DFT results

Sr2HfMoO6 (P2_1/c) by r²SCAN+U → S_vib(50 K) 16 J/(mol K), S_vib(100 K) 62 J/(mol K), S_vib(200 K) 155 J/(mol K), S_vib(298 K) 230 J/(mol K), S_vib(600 K) 385 J/(mol K), S_vib(1000 K) 507 J/(mol K)
Pt4CoNi (P4/nmm) by PBEsol+DMFT → electronic specific heat coefficient 70.32 mJ/(mol K²)
amorphous Cu64P23Ti13 by DFT-r2SCAN (remark: a learned potential made the glass; the alloy has partly unmixed) → vibrational entropy at 300 K 3.87 k_B per atom, E_ZPE 35.0 meV atom⁻¹
MgNi (Pm-3m) by DFT-r2SCAN → ΔE_hull 57 meV atom⁻¹, cohesive energy of the solid 3.27 eV/atom, N(E_F) 0.31 per eV per atom, bare linear specific-heat coefficient γ_b 1.46 mJ/(mol K²), volumetric mass density 5.02 g/cm³
AgCuSc2O4 (P-6m2) by DFT-r2SCAN → constant-volume heat capacity at 50 K 34.4 J/(mol K), constant-volume heat capacity at 100 K 70.4 J/(mol K), constant-volume heat capacity at 200 K 128.0 J/(mol K), constant-volume heat capacity at 298 K 158.4 J/(mol K), constant-volume heat capacity at 600 K 187.2 J/(mol K), constant-volume heat capacity at 1000 K 195.2 J/(mol K)
Ni3IrGe4 (Pm) by DFT-r2SCAN → ΔE_hull 8 meV atom⁻¹, cohesive energy of the solid 4.87 eV/atom, N(E_F) 0.28 per eV per atom, bare linear specific-heat coefficient γ_b 5.20 mJ/(mol K²), volumetric mass density 9.82 g/cm³, ΔH_f (incl. SOC) -0.287 eV/atom
W2Ru3Ag3 (Amm2) by PBEsol+DMFT → electronic specific heat coefficient 10.896 mJ/(mol K²)
LuTi2Co3 (P4/mmm) by PBEsol+DMFT → electronic specific heat coefficient 25.782 mJ/(mol K²)
BaCoZn3 (Pm-3m) by PBEsol+DMFT → electronic specific heat coefficient 8.045 mJ/(mol K²)
Mg2Rh6N (Fm-3m) by DFT-r2SCAN → ΔE_hull 56 meV atom⁻¹, cohesive energy of the solid 4.81 eV/atom, N(E_F) 0.66 per eV per atom, bare linear specific-heat coefficient γ_b 13.95 mJ/(mol K²), volumetric mass density 9.32 g/cm³
ZrRhIrSn (F-43m) by DFT-r2SCAN → ΔE_hull 106 meV atom⁻¹, cohesive energy of the solid 6.08 eV/atom, N(E_F) 0.32 per eV per atom, bare linear specific-heat coefficient γ_b 3.00 mJ/(mol K²), volumetric mass density 12.17 g/cm³, ΔH_f (incl. SOC) -0.684 eV/atom
HfPdAgSn (F-43m) by PBEsol+DMFT → electronic specific heat coefficient 3.264 mJ/(mol K²)
NaNd2RuO6 (P2_1/c) by DFT-r2SCAN → S_vib(50 K) 16 J/(mol K), S_vib(100 K) 56 J/(mol K), S_vib(200 K) 141 J/(mol K), S_vib(298 K) 213 J/(mol K), S_vib(600 K) 366 J/(mol K), S_vib(1000 K) 489 J/(mol K)
LiAsF6·H2O (Imma) by DFT-r2SCAN → S_vib(50 K) 23 J/(mol K), S_vib(100 K) 64 J/(mol K), S_vib(200 K) 145 J/(mol K), S_vib(298 K) 213 J/(mol K), S_vib(600 K) 364 J/(mol K), S_vib(1000 K) 487 J/(mol K)
Ba4Ir3Ag (Pm) by DFT-r2SCAN → ΔE_hull 94 meV atom⁻¹, cohesive energy of the solid 4.26 eV/atom, N(E_F) 0.20 per eV per atom, bare linear specific-heat coefficient γ_b 3.68 mJ/(mol K²), volumetric mass density 8.28 g/cm³, ΔH_f (incl. SOC) -0.193 eV/atom
Ag9In4 in which Cu and Bi respectively replace 7 of 36 Ag and 3 of 16 In atoms by DFT-r2SCAN → relative volume change upon formation from the pure elements -6.84 %, Δ_fH 0.00314 eV/atom, E_hull (compound itself excluded from the hull) 0.049 eV/atom